AgMg2GaS4 in No. 121, for T = 300 K
functional: DFT (r2SCAN)
phonon thermal conductivity in the a direction inside one 100 nm grain: 2.3 W/m·K
lattice thermal conductivity along the b axis within a single 100 nm grain: 2.3 W/m·K
lattice contribution to the thermal conductivity along c within one grain of size 100 nm: 1.8 W/m·K